## KUO₂(NO₃)₃ [C2/c], Vac_{K} migration, ion charge: 1, path: the easiest
HSE06 on a learned potential's paths results
migration barrier: 1.28 eV

## ordered zincblende InGaAs₂, diffusion of interstitial Au, +1 charge state
RPA+ on HSE06's orbitals results
remark: The program warned of gap_may_close
migration barrier (within the (0 0 1) plane): 0.43 eV

## CuAu-type NiPt, diffusion of interstitial Ni, path: the easiest
r2SCAN on a learned potential's paths results
migration barrier: 0.11 eV

## monoclinic hafnium oxide, diffusion of interstitial Ar, neutral
r²SCAN results
migration barrier (within the (1 0 0) plane): 2.50 eV
upper bound on the migration barrier (in all three dimensions): 2.74 eV

## BN [F-43m], Zr migration by the vacancy mechanism, zinc-blende, on B's site, paired with a vacancy of B, charge -2
r²SCAN results
migration barrier (in all three dimensions): 5.18 eV

## Sc2O3 [Ia-3], C migration by the interstitial mechanism, bixbyite, charge +4
HSE results
migration barrier (in all three dimensions): 1.98 eV

## GaAs [F-43m], Ni migration by the interstitial mechanism, zinc-blende, charge 0
r²SCAN results
migration barrier (in all three dimensions): 0.46 eV

## zircon-type ZrSiO₄, diffusion of interstitial As, -1 charge state
r²SCAN results
migration barrier (along [0 0 1]): 0.60 eV
upper bound on the migration barrier (in all three dimensions): 1.32 eV

## orthorhombic disilicon dinitride oxide, diffusion of interstitial B, +3 charge state
RPA+ on r2SCAN's orbitals results
remark: this method missed its lab check
migration barrier (along [0 0 1]): 1.53 eV

## corundum alumina, Al-vacancy-assisted migration of Al-site Zn, -4 charge state
r²SCAN results
remark: The guest and the vacancy have formal charges of one sign, so they may repel, and be kept together only by the definition; this method missed its lab check
migration barrier (along [1 2 -1]): 2.43 eV

## bixbyite indium oxide, diffusion of interstitial Sb, +5 charge state
HSE results
remark: In r2SCAN a form with the displaced host atom further from the guest, or the host further rearranged, lies up to 1.4 eV below the lowest compact form
migration barrier (in all three dimensions): 1.61 eV

## Sr₅Sn₂As₆ [Pbam], Vac_{Sr} migration, ion charge: 2, path: the easiest
HSE06 on a learned potential's paths results
migration barrier: 0.58 eV

## bulk 2H-molybdenum disulfide, diffusion of interstitial Zn, neutral
r²SCAN results
migration barrier (within the (0 0 1) plane): 0.96 eV

## Cd₄Te₃Se [P4̄3m], diffusion of interstitial Cd, ion charge: 2, path: the easiest
r2SCAN+rVV10 on a learned potential's paths results
migration barrier: 0.50 eV

## NiSi2 [Fm-3m], N migration by the interstitial mechanism, fluorite-type
r²SCAN results
remark: The final single points moved r2SCAN's barrier by +0.14 eV, so it depends on the k-points, or on which electronic state a run finds
migration barrier (in all three dimensions): 0.43 eV

## rutile tin dioxide, diffusion of interstitial Cu, +2 charge state, unpaired electrons: 1
r²SCAN results
migration barrier (along [0 0 1]): 0.32 eV
upper bound on the migration barrier (in all three dimensions): 1.95 eV

## La2O3, Mg migration by the interstitial mechanism, hexagonal, charge +2
CCSD(T) embedded in RPA+ results
remark: The lowest form's or the saddle's largest moves, in the smaller cell and then in HSE06, add up to over 0.8 Å, so HSE06's value is less sure; this method missed its lab check
migration barrier (within the (0 0 1) plane): 0.77 eV

## zincblende gallium phosphide, diffusion of interstitial Sn, neutral
r²SCAN results
migration barrier (in all three dimensions): 1.08 eV

## HZO [P1̄], Vac_{O} migration, ion charge: -2, path: the easiest
HSE06 on a learned potential's paths results
migration barrier: 0.93 eV

## rocksalt magnesium oxide, Mg-vacancy-assisted migration of Mg-site Ga, -1 charge state
HSE results
migration barrier (in all three dimensions): 2.01 eV
top of the highest hop in which the guest moves: 1.91 eV

## wurtzite aluminum nitride, diffusion of interstitial B, +3 charge state
r²SCAN results
remark: this method missed its lab check
migration barrier (within the (0 0 1) plane): 1.07 eV

## zincblende cadmium telluride, diffusion of interstitial Hf, +4 charge state
RPA+ on r2SCAN's orbitals results
remark: this method missed its lab check
migration barrier (in all three dimensions): 1.81 eV

## diamond-cubic carbon, diffusion of interstitial Cl, +1 charge state
RPA+ on HSE06's orbitals results
remark: In earlier runs, with the minimum in another orientation, r2SCAN's value in the smaller cell differed from the larger cell's by 0.24 eV; not checked against measurements
migration barrier (in all three dimensions): 0.87 eV

## NiSi [Pnma], H migration by the interstitial mechanism, orthorhombic
r²SCAN results
migration barrier (along [0 1 0]): 0.26 eV
upper bound on the migration barrier (in all three dimensions): 0.47 eV

## cubic magnesium nitride, Vac_{Mg} migration, ion charge: 2, path: the easiest
r2SCAN on a learned potential's paths results
migration barrier: 0.87 eV

## zincblende zinc telluride, diffusion of interstitial H, +1 charge state
HSE results
migration barrier (in all three dimensions): 0.49 eV

## orthorhombic barium carbonate [Pnma], diffusion of interstitial Ba, ion charge: 2, path: the easiest
HSE06 on a learned potential's paths results
migration barrier: 0.53 eV

## InP [F-43m], La migration by the interstitial mechanism, zinc-blende, charge +3
HSE results
migration barrier (in all three dimensions): 0.98 eV

## β-silicon nitride, diffusion of interstitial Ca, +2 charge state
HSE results
migration barrier (along [0 0 1]): 0.14 eV

## Ti₂Ta₂C₃ [C2/m], diffusion of interstitial C, path: the easiest
r2SCAN on a learned potential's paths results
migration barrier: 3.84 eV

## ZrGe [Pnma], Ge migration by the vacancy mechanism, path: the easiest
r2SCAN on a learned potential's paths results
migration barrier: 0.89 eV

## anatase titanium dioxide, Vac_{O} migration, +2 charge state
RPA+ on r2SCAN's orbitals results
remark: not checked against measurements
migration barrier (one hop, over the second shortest distance, 2.79 Å): 1.28 eV